{"formula": "CsRb2PaCl8", "sg": "P2/m", "xc": "r²SCAN+rVV10", "unit cell volume (Z = 1) [Å³]": 420.2}
{"formula": "Al6Pt4RhRu", "sg": "I4/mmm, #139", "xc": "vdW-DF3-opt1", "unit cell volume (24 atoms) [Å³]": 340.8}
{"formula": "CmBrCl2", "sg": "Pm, #6", "xc": "r²SCAN+rVV10", "volume of the unit cell (8 atoms) [Å³]": 207.9}
{"formula": "Sc2Rh3In", "sg": "P-3m1", "xc": "DFT-r2SCAN", "volume of the unit cell [Å³]": 196.7, "number of atoms in the cell": 12}
{"formula": "AgBaLi2Zn", "sg": "I4mm, #107", "xc": "AM05", "volume of the unit cell [Å³]": 243.9, "number of formula units Z": 2}
{"formula": "MgPdO3", "sg": "R-3", "xc": "r²SCAN+rVV10", "volume of the conventional unit cell (hexagonal axes, Z = 6) [Å³]": 312.3}
{"formula": "NaCl-type yttrium monoantimonide", "xc": "DFT-PBE", "cell volume [Å³]": 238.9, "number of atoms in the cell": 8, "volume per atom [Å³]": 29.86}
{"formula": "NbAs (niobium monoarsenide)", "sg": "I4_1md, #109", "xc": "DFT-r2SCAN", "unit cell volume (8 atoms) [Å³]": 140.6}